First-principles data

| formula | space group | system | theory | result |
|---|---|---|---|---|
| Co3Cu5 | P4/mmm | - | PBEsol+DMFT at 600 K with a fixed double counting, paramagnetic | charge gap of the paramagnetic DMFT solution 0.0 eV; effective mass enhancement from dynamical mean-field theory 2.14; coefficient of the T-linear electronic heat capacity per formula unit in DMFT 45.9 mJ/(mol K²); maximum instantaneous local moment along a single axis (DMFT) 1.62 Bohr magnetons; largest persistent on-site moment along one axis in the paramagnetic DMFT solution 0.85 Bohr magnetons |
| Ti2RhIrAs2 | Pm, monoclinic | point defect H_i, in the growth that favours it most | r2SCAN with HSE06 band edges | E_form (EF at midgap) 1.98 eV |